r2SCAN+rVV10 predicts that InSn2Bi (space group Fm-3m) has a unscreened plasma energy of free electrons of 10.28 eV, a lowest plasmon of 12.79 eV, a plasmonic quality −ε1/ε2 at 633 nm of 0.96, a sunlight absorbed by an opaque piece of 14 %, a daylight through a 10 nm film of 11 % and a mean interband ε2 from 800 to 2500 nm of 34.
DFT-r2SCAN gives V₅Mn₄Rh (space group No. 123) a unscreened plasma energy of free electrons of 4.07 eV, a least unscreened plasma energy over polarisations of 3.98 eV, a lowest plasmon of 12.11 eV, a sunlight absorbed by an opaque piece of 43 %, a daylight through a 10 nm film of 24 % and a width of hyperbolic range of 0.00 eV.
DFT-r2SCAN predicts that ZrNiZnAl (space group No. 216) has a unscreened plasma energy of free electrons of 5.00 eV, a lowest plasmon of 15.80 eV, an interband onset of 0.69 eV, a sunlight absorbed by an opaque piece of 48 %, a daylight through a 10 nm film of 32 % and a mean interband ε2 from 800 to 2500 nm of 13.
r2SCAN+rVV10 gives InSn₂GeTe₄ (space group No. 10) a unscreened plasma energy of free electrons of 3.43 eV, a least unscreened plasma energy over polarisations of 3.33 eV, a lowest plasmon of 14.97 eV, a plasmonic quality −ε1/ε2 at 633 nm of 0.28, a sunlight absorbed by an opaque piece of 34 % and a daylight through a 10 nm film of 12 %.
DFT-r2SCAN gives ZrTiCoIr (space group No. 216) a unscreened plasma energy of free electrons of 3.83 eV, a lowest plasmon of 14.94 eV, a sunlight absorbed by an opaque piece of 48 %, a daylight through a 10 nm film of 24 % and a mean interband ε2 from 800 to 2500 nm of 30.
r2SCAN+rVV10 gives Ca₂InSbAs (space group No. 11) a unscreened plasma energy of free electrons of 4.07 eV, a least unscreened plasma energy over polarisations of 0.65 eV, a lowest plasmon of 13.04 eV, a sunlight absorbed by an opaque piece of 49 % and a width of hyperbolic range of 0.67 eV.
DFT-r2SCAN predicts that Zr3Pt3ZnAl2 (space group Amm2) has a unscreened plasma energy of free electrons of 3.46 eV, a least unscreened plasma energy over polarisations of 1.38 eV, a lowest plasmon of 16.67 eV, a sunlight absorbed by an opaque piece of 44 %, a daylight through a 10 nm film of 18 % and a width of hyperbolic range of 0.19 eV.
DFT-r2SCAN predicts that La₂Rh₄CuP₃ (space group No. 115) has a unscreened plasma energy of free electrons of 3.03 eV, a least unscreened plasma energy over polarisations of 1.97 eV, a lowest plasmon of 15.04 eV, a sunlight absorbed by an opaque piece of 48 %, a daylight through a 10 nm film of 28 % and a width of hyperbolic range of 0.00 eV.
DFT-r2SCAN predicts that HfTaSb (space group No. 139) has a unscreened plasma energy of free electrons of 3.40 eV, a least unscreened plasma energy over polarisations of 2.46 eV, a lowest plasmon of 19.00 eV, a sunlight absorbed by an opaque piece of 47 %, a daylight through a 10 nm film of 22 % and a width of hyperbolic range of 0.00 eV.
DFT-r2SCAN gives Rh₃Pt (space group No. 12) a unscreened plasma energy of free electrons of 8.42 eV, a least unscreened plasma energy over polarisations of 7.84 eV, a lowest plasmon of 8.56 eV, a plasmonic quality −ε1/ε2 at 633 nm of 1.3, a sunlight absorbed by an opaque piece of 16 % and a daylight through a 10 nm film of 11 %.
DFT-r2SCAN predicts that ScTiPt6 (space group P4/mmm) has a unscreened plasma energy of free electrons of 3.64 eV, a least unscreened plasma energy over polarisations of 3.56 eV, a lowest plasmon of 11.54 eV, a sunlight absorbed by an opaque piece of 41 %, a daylight through a 10 nm film of 9 % and a width of hyperbolic range of 0.00 eV.
DFT-r2SCAN gives Pt₃Cu₅ (space group No. 12) a unscreened plasma energy of free electrons of 5.87 eV, a plasmonic quality −ε1/ε2 at 633 nm of 0.49, a sunlight absorbed by an opaque piece of 32 %, a daylight through a 10 nm film of 25 %, a width of hyperbolic range of 0.00 eV and a mean interband ε2 from 800 to 2500 nm of 33.
DFT-r2SCAN gives PuMnGe (space group No. 194) a unscreened plasma energy of free electrons of 2.75 eV, a least unscreened plasma energy over polarisations of 1.73 eV, a lowest plasmon of 14.92 eV, a sunlight absorbed by an opaque piece of 48 %, a daylight through a 10 nm film of 23 % and a width of hyperbolic range of 0.02 eV.
DFT-r2SCAN gives FeNiPt₄ (space group No. 65) a unscreened plasma energy of free electrons of 6.49 eV, a least unscreened plasma energy over polarisations of 5.66 eV, a plasmonic quality −ε1/ε2 at 633 nm of 0.49, a sunlight absorbed by an opaque piece of 28 %, a daylight through a 10 nm film of 15 % and a width of hyperbolic range of 0.00 eV.
DFT-r2SCAN predicts that Y₃Pt₃In₂Sn (space group No. 38) has a unscreened plasma energy of free electrons of 3.81 eV, a least unscreened plasma energy over polarisations of 2.53 eV, a lowest plasmon of 13.83 eV, a sunlight absorbed by an opaque piece of 48 %, a daylight through a 10 nm film of 24 % and a width of hyperbolic range of 0.00 eV.
DFT-r2SCAN predicts that YRh₄ZnGa₂ (space group No. 123) has a unscreened plasma energy of free electrons of 3.64 eV, a least unscreened plasma energy over polarisations of 3.51 eV, a lowest plasmon of 13.77 eV, a sunlight absorbed by an opaque piece of 48 %, a daylight through a 10 nm film of 21 % and a width of hyperbolic range of 0.00 eV.